Calculated properties

With MS2, we obtain for galenobismutite (PbBi2S4) a volume of the conventional unit cell of 698.3 Å³, a number of atoms in the cell of 28 and a volume per atom of 24.94 Å³.
Calculations on IrPtGeSi [P2_1/m] with PET-OMat-S (machine-learned potential) yield a unit cell volume of 125.5 Å³ and a number of formula units Z of 2.
Calculations on Ru3RhCo2Al6 [Cmmm] with DFT (r2SCAN) yield a cell volume V of 303.3 Å³, a number of atoms in the cell of 24 and a volume per atom of 12.64 Å³.
With HSE06+D3, we obtain for TlGeON [Pca21] a volume of the conventional unit cell (Z = 4) of 257.4 Å³.
Calculations on RuNiCoGa [F-43m] with DFT (PBEsol) yield a conventional cell volume (16 atoms) of 191.1 Å³.
With DFT (r2SCAN), we obtain for Ag48In15P [P-6m2] a conventional cell volume (Z = 1) of 1169 Å³.
Calculations on scandium arsenate [Cmcm] with GAM yield a cell volume of 321.0 Å³ and a number of atoms in the cell of 24.
Calculations on Ca6MoO8 [Fm-3m] with DFT (r2SCAN) yield a unit cell volume (Z = 4) of 846.6 Å³.
With DFT (PBEsol), we obtain for Au3Sn2 [Fdd2] a conventional cell volume (40 atoms) of 824.7 Å³.
Calculations on Re3S3Se2Te [Cm] with r2SCAN+D3(BJ) yield a conventional cell volume of 358.9 Å³ and a number of formula units Z of 2.
Calculations on TbMnO3 [Pnma] with PBE+U yield a cell volume V (20 atoms) of 236.0 Å³.
With hybrid DFT (HSE06), we obtain for B2 CoFe [Pm-3m] a unit cell volume (Z = 1) of 23.61 Å³ and a volume per atom of 11.81 Å³.
Calculations on lead bismuth oxyiodide [I4mm] with hybrid DFT (HSE06) yield a volume of the unit cell (10 atoms) of 225.9 Å³.
With PBE+D3(BJ), we obtain for GaSb [Cmcm] a unit cell volume of 186.9 Å³ and a number of formula units Z of 4.
Calculations on Ta2MoTe6 [C2/m] with vdW-DF2 yield a unit-cell volume (Z = 2) of 559.1 Å³.
With DFT (r2SCAN), we obtain for Li3Sc5Co4 [P4/mmm] a volume of the unit cell (Z = 1) of 213.2 Å³.